Calculations on Y7B (Pmmn) with r²SCAN yield a unit-cell volume (64 atoms) of 1905 Å³.
Calculations on Na2O (P-3m1) with MACE-MPA-0 (machine-learned potential) yield a unit cell volume of 53.73 Å³, a number of atoms in the cell of 3 and a volume per atom of 17.91 Å³.
Calculations on WTa (Cmmm) with GGA-PBE yield a unit cell volume (4 atoms) of 68.08 Å³.
Calculations on Mg2Ir2In (P4/mbm) with r²SCAN yield a cell volume V (10 atoms) of 182.9 Å³.
Calculations on Mg5In2Ga (I4/mmm) with GGA-PBEsol yield a unit cell volume (Z = 2) of 341.3 Å³.
Calculations on Sr2CuP2O8 (C2/m) with optB88-vdW (remark: doubtful) yield a cell volume of 373.5 Å³ and a number of formula units Z of 2.
With HISS, we obtain for MgHfIrRh (F-43m) a volume of the conventional unit cell (16 atoms) of 251.3 Å³ and a volume per atom of 15.71 Å³.
With r²SCAN, we obtain for BaZrMoN4 (P21/m) a cell volume V (14 atoms) of 236.2 Å³ and a volume per atom of 16.87 Å³.